CaYNi2Si4 (space group Amm2) by r²SCAN -> imaginary part of the dielectric constant due to interband transitions at 0.5 eV 43, imaginary part of the dielectric constant due to interband transitions at 0.75 eV 31, imaginary part of the dielectric constant due to interband transitions at 1 eV 22, imaginary part of the dielectric constant due to interband transitions at 1.25 eV 13, imaginary part of the dielectric constant due to interband transitions at 1.5 eV 10, imaginary part of the dielectric constant due to interband transitions at 2 eV 13
orthorhombic BaAu10Bi (space group Pmmm) by r²SCAN -> imaginary part of the dielectric constant due to interband transitions at 0.5 eV 56, imaginary part of the dielectric constant due to interband transitions at 0.75 eV 52, imaginary part of the dielectric constant due to interband transitions at 1 eV 42, imaginary part of the dielectric constant due to interband transitions at 1.25 eV 34, imaginary part of the dielectric constant due to interband transitions at 1.5 eV 27, imaginary part of the dielectric constant due to interband transitions at 2 eV 15